Computed values

Calculations on Cu1 Pr1 Se2 (P2₁/c) with r²SCAN yield a nearest neighbours (Cu–Se) of 2.46 Å and a nearest neighbours (Pr–Se) of 2.96 Å.
With r²SCAN, we obtain for Sc6SbSe2S3 (C2/m) a colour CIELAB (L*) of 65, a colour CIELAB (a*) of 5, a colour CIELAB (b*) of 10 and a colour CIELAB (C*) of 12.
With Boltzmann equation in r2SCAN, we obtain for As1 Ga1 Ge2 Si4 (I-4) (temperature: 300) a mean lattice thermal conductivity in r2SCAN at 300 K of 83.2 W/(m K), a lattice thermal conductivity in its worst direction at 300 K by the Boltzmann equation in r2SCAN of 76.87 W/(m K), a ratio of the best direction's lattice thermal conductivity to the worst's at 300 K by the Boltzmann equation in r2SCAN of 1.12, a mean width of the phonons, as a share of their frequency, at 300 K by the Boltzmann equation in r2SCAN of 0.23 % and a share of the lattice thermal conductivity that is tunnelling between modes at 300 K by the Boltzmann equation in r2SCAN of 0.18 %.
With r2SCAN+rVV10, we obtain for Mo1 Nb1 S8 W2 (Pmm2) an absorption of a small sphere in water (400 to 700 nm) of 3.5 μm²/μm³ and an absorption of a small sphere in water (700 to 1350 nm) of 1.0 μm²/μm³.